## rhombohedral YBiSe3 in R3m, No. 160
r2SCAN+rVV10 results
field gradient Vzz (Y): 2.40 ×10²¹ V/m²
field gradient's asymmetry (Y): 0.00
field gradient Vzz (Bi): 1.10 ×10²¹ V/m²
field gradient's asymmetry (Bi): 0.00
quadrupole coupling size (Bi): 11.2 MHz
highest NQR line (Bi): 1.87 MHz

## orthorhombic Ca2In3Sn in Pmm2, No. 25
r2SCAN results
field gradient Vzz (Sn): 5.15 ×10²¹ V/m²
field gradient's asymmetry (Sn): 0.13

## monoclinic GdYbAgS3 in C2/m, No. 12
r2SCAN results
field gradient Vzz (Ag): -7.04 ×10²¹ V/m²
field gradient's asymmetry (Ag): 0.11
field gradient Vzz (Gd): -2.67 ×10²¹ V/m²
field gradient's asymmetry (Gd): 0.56
quadrupole coupling size (Gd): 82.1 MHz
highest NQR line (Gd): 43.1 MHz

## monoclinic Sr3MgI6Br2 in C2/m, No. 12
r2SCAN+rVV10 results
field gradient Vzz (Mg): -0.31 ×10²¹ V/m²
field gradient's asymmetry (Mg): 0.56
quadrupole coupling size (Mg): 1.51 MHz
highest NQR line (Mg): 0.430 MHz
field gradient Vzz (Br): -8.21 ×10²¹ V/m²
field gradient's asymmetry (Br): 0.77

## tetragonal ScTiRuRh in P4mm, No. 99
r2SCAN results
field gradient Vzz (Rh): -3.19 ×10²¹ V/m²
field gradient's asymmetry (Rh): 0.00

## tetragonal BaPbO3 in I4/mcm
r2SCAN results
field gradient Vzz (Ba): -8.03 ×10²¹ V/m²
field gradient's asymmetry (Ba): 0.00
quadrupole coupling size (Ba): 45.8 MHz
highest NQR line (Ba): 22.9 MHz
field gradient Vzz (Pb): 1.87 ×10²¹ V/m²
field gradient's asymmetry (Pb): 0.00

## orthorhombic Zn3MnO4 in Pmn21, No. 31
r2SCAN+U results
field gradient Vzz (Mn): 0.65 ×10²¹ V/m²
field gradient's asymmetry (Mn): 0.35
quadrupole coupling size (Mn): 5.15 MHz
highest NQR line (Mn): 1.51 MHz

## monoclinic LaCuAg2 in C2/c, No. 15
r2SCAN results
field gradient Vzz (La): -6.94 ×10²¹ V/m²
field gradient's asymmetry (La): 0.42
quadrupole coupling size (La): 34.6 MHz
highest NQR line (La): 7.27 MHz
field gradient Vzz (Cu): 7.28 ×10²¹ V/m²
field gradient's asymmetry (Cu): 0.13

## triclinic C12H28N4O2P2 in P-1, No. 2
r2SCAN+rVV10 results
field gradient Vzz (P): -3.60 ×10²¹ V/m²
field gradient's asymmetry (P): 0.51
field gradient Vzz (O): 7.51 ×10²¹ V/m²
field gradient's asymmetry (O): 0.23
quadrupole coupling size (O): 4.65 MHz
highest NQR line (O): 1.38 MHz

## K3NaS2 in Ibam
r2SCAN+rVV10 results
field gradient Vzz (Na): -0.163 ×10²¹ V/m²
field gradient's asymmetry (Na): 0.40
quadrupole coupling size (Na): 0.411 MHz
highest NQR line (Na): 0.211 MHz
field gradient Vzz (S): 1.47 ×10²¹ V/m²
field gradient's asymmetry (S): 0.96

## monoclinic K3Mg2PaSe6 in C2/m, No. 12
r2SCAN+rVV10 results
field gradient Vzz (Mg): 0.078 ×10²¹ V/m²
field gradient's asymmetry (Mg): 0.29
quadrupole coupling size (Mg): 0.377 MHz
highest NQR line (Mg): 0.111 MHz
field gradient Vzz (Pa): 8.03 ×10²¹ V/m²
field gradient's asymmetry (Pa): 0.00

## tetragonal KRh2As2 in I4/mmm, No. 139
r2SCAN results
field gradient Vzz (As): -6.04 ×10²¹ V/m²
field gradient's asymmetry (As): 0.00
quadrupole coupling size (As): 45.4 MHz
highest NQR line (As): 22.7 MHz

## triclinic Y3PdAg in P-1, No. 2
r2SCAN results
field gradient Vzz (Pd): -8.40 ×10²¹ V/m²
field gradient's asymmetry (Pd): 0.42
quadrupole coupling size (Pd): 134 MHz
highest NQR line (Pd): 38.9 MHz
field gradient Vzz (Ag): 7.64 ×10²¹ V/m²
field gradient's asymmetry (Ag): 0.23

## monoclinic Pd(NO3)2·2H2O in P21/c, No. 14
r2SCAN+rVV10 results
field gradient Vzz (N): 1.49 ×10²¹ V/m²
field gradient's asymmetry (N): 0.52
quadrupole coupling size (N): 0.736 MHz
highest NQR line (N): 0.647 MHz

## orthorhombic potassium strontium vanadate in Pnma, No. 62
r2SCAN results
field gradient Vzz (K): -1.28 ×10²¹ V/m²
field gradient's asymmetry (K): 0.65
quadrupole coupling size (K): 1.87 MHz
highest NQR line (K): 0.997 MHz
field gradient Vzz (Sr): -6.73 ×10²¹ V/m²
field gradient's asymmetry (Sr): 0.97

## tetragonal La2Pt2Zn in P4/mbm, No. 127
r2SCAN results
field gradient Vzz (La): -7.30 ×10²¹ V/m²
quadrupole coupling size (La): 36.3 MHz
highest NQR line (La): 7.70 MHz
field gradient Vzz (Zn): 2.25 ×10²¹ V/m²
field gradient's asymmetry (Zn): 0.00

## tetragonal ScAg2Zn in I-4m2, No. 119
r2SCAN results
field gradient Vzz (Sc): 2.26 ×10²¹ V/m²
field gradient's asymmetry (Sc): 0.00
quadrupole coupling size (Sc): 12.0 MHz
highest NQR line (Sc): 2.58 MHz
field gradient Vzz (Zn): -1.85 ×10²¹ V/m²
field gradient's asymmetry (Zn): 0.00

## tetragonal YPt7Sb2 in I4/mmm, No. 139
r2SCAN results
field gradient Vzz (Y): -1.37 ×10²¹ V/m²
field gradient's asymmetry (Y): 0.00
field gradient Vzz (Sb): -1.59 ×10²¹ V/m²
field gradient's asymmetry (Sb): 0.00
quadrupole coupling size (Sb): 20.9 MHz
highest NQR line (Sb): 6.27 MHz

## orthorhombic YCoNi in Imma, No. 74
r2SCAN results
field gradient Vzz (Ni): -3.49 ×10²¹ V/m²
field gradient's asymmetry (Ni): 0.18
quadrupole coupling size (Ni): 13.7 MHz
highest NQR line (Ni): 6.88 MHz

## Hf4Co3Al16 in P4/mmm
r2SCAN results
field gradient Vzz (Hf): 8.25 ×10²¹ V/m²
field gradient's asymmetry (Hf): 0.12
quadrupole coupling size (Hf): 672 MHz
highest NQR line (Hf): 144 MHz

## orthorhombic tantalum pentafluoride in Pnma, No. 62
r2SCAN+rVV10 results
field gradient Vzz (Ta): -28.7 ×10²¹ V/m²
field gradient's asymmetry (Ta): 0.30
quadrupole coupling size (Ta): 2204 MHz
highest NQR line (Ta): 468 MHz

## tetragonal Y2MgCu3Ga4 in P-4m2, No. 115
r2SCAN results
field gradient Vzz (Y): 4.95 ×10²¹ V/m²
field gradient's asymmetry (Y): 0.28
field gradient Vzz (Mg): -0.61 ×10²¹ V/m²
field gradient's asymmetry (Mg): 0.00
quadrupole coupling size (Mg): 2.92 MHz
highest NQR line (Mg): 0.877 MHz

## Ti4Zn3In in P4/mmm
r2SCAN results
field gradient Vzz (Ti): 1.37 ×10²¹ V/m²
field gradient's asymmetry (Ti): 0.22
quadrupole coupling size (Ti): 8.19 MHz
highest NQR line (Ti): 1.75 MHz
field gradient Vzz (In): -13.3 ×10²¹ V/m²
field gradient's asymmetry (In): 0.00

## hexagonal ordered Hf0.5Zr0.5As in P63mc, No. 186
r2SCAN results
field gradient Vzz (Hf): -8.11 ×10²¹ V/m²
field gradient's asymmetry (Hf): 0.00
quadrupole coupling size (Hf): 661 MHz
highest NQR line (Hf): 142 MHz
field gradient Vzz (Zr): -3.18 ×10²¹ V/m²
field gradient's asymmetry (Zr): 0.00